Calculated properties

| formula | space group | method | result |
|---|---|---|---|
| Ta₅Nb₃Co₈ | Cm | PBEsol | unit cell volume 445.3 Å³; number of atoms in the cell 32 |
| ZnCd₃O₂S₂ | C2 | MACE-MPA-0+D3(BJ) (machine-learned potential) | cell volume V (16 atoms) 302.0 Å³ |
| Y₂CH₂ | I4̄m2 | PBEsol | cell volume (10 atoms) 210.2 Å³ |
| BiRuO₃ | R3c | PET-OMat-S (machine-learned potential) | volume of the conventional unit cell (hexagonal axes, Z = 6) 370.8 Å³ |
| defect chalcopyrite HgIn₂Se₄ | - | MS2 | volume of the conventional unit cell 407.3 Å³; number of atoms in the cell 14; volume per atom 29.09 Å³ |
| Mn₂PdZn₃ | P4/mmm | r²SCAN | unit cell volume 84.78 Å³; number of formula units Z 1; volume per atom 14.13 Å³ |
| rock-salt CaSe | - | PET-MAD-S 1.6 (machine-learned potential) | conventional cell volume (8 atoms) 210.0 Å³ |
| HgCd₃S₄ | P4̄3m | HSE06 | cell volume V (8 atoms) 204.7 Å³; volume per atom 25.59 Å³ |